Ba$_{4}$Hf$_{3}$S$_{10}$ (space group I4/mmm) by r2SCAN and r2SCAN+rVV10 => electronic permittivity 6.98, ionic permittivity 36.2, refractive index 2.64, birefringence 0.088, reflectance below the gap 0.203, electronic polarisability 69.4 Å³ per formula unit
Ca$_{2}$TiTaO$_{6}$ (space group P2$_{1}$/m) by hybrid DFT (HSE06) => electronic permittivity 4.44, refractive index 2.11, birefringence 0.060, reflectance below the gap 0.127, electronic polarisability 15.2 Å³ per formula unit
BeAs2 (space group C2/c) by DFT (r2SCAN) => electronic permittivity 11.6, ionic permittivity 0.25, refractive index 3.40, birefringence 0.069, reflectance below the gap 0.297, electronic polarisability 10.5 Å³ per formula unit
HfTiS$_{4}$ (space group P2/m) by r2SCAN and r2SCAN+rVV10 => electronic permittivity 10.8, ionic permittivity 149, refractive index 3.29, birefringence 1.153, reflectance below the gap 0.285, electronic polarisability 22.9 Å³ per formula unit
BaCoF4 (space group Cc) by PBEsol+U => electronic permittivity 2.65, ionic permittivity 10.3, refractive index 1.63, birefringence 0.057, reflectance below the gap 0.057, electronic polarisability 7.50 Å³ per formula unit
Ba$_{3}$Lu$_{4}$O$_{9}$ (space group R3) by r2SCAN0 => electronic permittivity 3.62, lowest optical vibration at Γ 33 cm⁻¹, highest vibration at Γ, with the longitudinal shift 702 cm⁻¹
Rb$_{7}$GdFe$_{6}$O$_{2}$(PO$_{4}$)$_{8}$ (space group P-1) by r2SCAN+U and HSE06 => electronic permittivity 2.87, ionic permittivity 8.85, refractive index 1.69, birefringence 0.051, reflectance below the gap 0.066, electronic polarisability 75.8 Å³ per formula unit
ZnRuO$_{4}$ (space group P2/c) by hybrid DFT (HSE06) => electronic permittivity 8.89, refractive index 2.98, birefringence 0.529, reflectance below the gap 0.248, electronic polarisability 11.0 Å³ per formula unit
BaTe$_{2}$F$_{10}$ (space group C2/c) by hybrid DFT (HSE06) => electronic permittivity 2.51, refractive index 1.58, birefringence 0.074, reflectance below the gap 0.051, electronic polarisability 15.3 Å³ per formula unit
alpha-Tb$_{2}$S$_{3}$ by hybrid DFT (HSE06) => electronic permittivity 6.85, refractive index 2.62, birefringence 0.035, reflectance below the gap 0.200, electronic polarisability 17.2 Å³ per formula unit
BiSeCl (space group Pnma) by r2SCAN and r2SCAN+rVV10 => electronic permittivity 8.02, ionic permittivity 26.0, refractive index 2.83, birefringence 0.474, reflectance below the gap 0.228, electronic polarisability 13.3 Å³ per formula unit
MgPt3(SO4)6 (space group R3) by hybrid DFT (HSE06) => electronic permittivity 3.44, refractive index 1.85, birefringence 0.020, reflectance below the gap 0.089, electronic polarisability 46.9 Å³ per formula unit